PET-MAD-S 1.6 (machine-learned potential) predicts that Nb2Ge in I4/mmm has a unit-cell volume (6 atoms) of 103.9 Å³ and a volume per atom of 17.31 Å³.
r²SCAN predicts that Ca2Mn2C3 in C2/m has a conventional cell volume (Z = 2) of 184.5 Å³.
r²SCAN gives samarium borate (SmBO3) in P-1 a unit cell volume of 235.2 Å³ and a number of atoms in the cell of 20.
PET-OMat-S (machine-learned potential) gives hcp Fe in P63/mmc a volume of the conventional unit cell (2 atoms) of 20.41 Å³ and a volume per atom of 10.21 Å³.
DFT-LDA gives gallium telluride (GaTe) in P6_3/mmc a volume of the unit cell (4 atoms) of 116.4 Å³.
HSEsol gives La2NiSb in Pnma a volume of the unit cell (Z = 4) of 428.2 Å³.
r²SCAN predicts that Zr5ZnSb3 in P6_3/mcm has a volume of the unit cell of 377.6 Å³ and a number of atoms in the cell of 18.
r²SCAN predicts that spinel MnFe2O4 in Fd-3m has a unit cell volume of 606.5 Å³ and a number of atoms in the cell of 56.
PET-MAD-S 1.6 (machine-learned potential) gives CdZn4SSe4 in I-4m2 a unit-cell volume of 463.4 Å³ and a number of atoms in the cell of 20.
HSE predicts that lithium orthotantalate (Li3TaO4) in P2/c has a cell volume V of 149.3 Å³ and a number of atoms in the cell of 16.
GGA-PBEsol predicts that MnP-type nickel monosilicide has a cell volume V (Z = 4) of 94.46 Å³.
r²SCAN predicts that Li6WO6 in R-3 has a volume of the conventional unit cell (hexagonal axes, Z = 3) of 380.6 Å³.
r²SCAN predicts that ZrPTe in Immm has a cell volume V of 280.3 Å³ and a number of atoms in the cell of 12.
SevenNet-l3i5 (machine-learned potential) predicts that PbFBr in P4/nmm has a unit cell volume of 150.8 Å³ and a number of formula units Z of 2.
GGA-PBE predicts that MoPt in Pmma has a cell volume of 61.44 Å³ and a number of atoms in the cell of 4.
r²SCAN+rVV10 gives Eu3Be3Si2As in P-6m2 a cell volume V (Z = 1) of 174.1 Å³.
r²SCAN predicts that NaSrMg in P3m1 has a conventional cell volume of 437.2 Å³, a number of atoms in the cell of 12 and a volume per atom of 36.43 Å³.
r²SCAN+rVV10 gives PtGeTe2Br2 in P3m1 a cell volume (Z = 1) of 171.4 Å³.
r²SCAN gives SnNbS4 in P-3m1 a cell volume (Z = 1) of 134.8 Å³.
GGA-PBEsol predicts that Pb3ZrHf2O9 in P4/mmm has a unit cell volume (Z = 1) of 209.7 Å³ and a volume per atom of 13.98 Å³.
r²SCAN predicts that AcHO in Pnma has a conventional cell volume of 199.2 Å³, a number of atoms in the cell of 12 and a volume per atom of 16.60 Å³.
SevenNet-l3i5 (machine-learned potential) predicts that Sc3Rb2CuO6 in C2/m has a unit cell volume (24 atoms) of 354.7 Å³.
DFT-LDA predicts that Ga2PCl in P3m1 has a unit cell volume of 397.0 Å³ and a number of atoms in the cell of 16.
r²SCAN predicts that EuNiIn5 in P4/mmm has a cell volume V (7 atoms) of 160.7 Å³.
r²SCAN predicts that pyrochlore Tl2Ru2O7 has a volume of the conventional unit cell (88 atoms) of 1067 Å³ and a volume per atom of 12.12 Å³.
r²SCAN gives KBS4O14 in Cc a volume of the unit cell of 2334 Å³, a number of formula units Z of 8 and a volume per atom of 14.59 Å³.
r²SCAN+D3(BJ) gives AlPGeS in P3m1 a unit cell volume (Z = 1) of 87.50 Å³.
r²SCAN+rVV10 gives chalcopyrite CdSnAs2 in I-42d a unit cell volume (Z = 4) of 447.5 Å³ and a volume per atom of 27.97 Å³.
PBE+D3(BJ) predicts that HfZrCl8 in P2 has a unit-cell volume of 274.2 Å³ and a number of formula units Z of 1.
r²SCAN predicts that W2GeSi3 in Amm2 has a cell volume of 165.8 Å³ and a number of formula units Z of 2.
r²SCAN gives dysprosium vanadate (DyVO4) in P2_1/c a cell volume V of 296.2 Å³, a number of atoms in the cell of 24 and a volume per atom of 12.34 Å³.
PET-OMat-S (machine-learned potential) predicts that RuCoPdSi6 in I4mm has a unit-cell volume of 264.8 Å³ and a number of formula units Z of 2.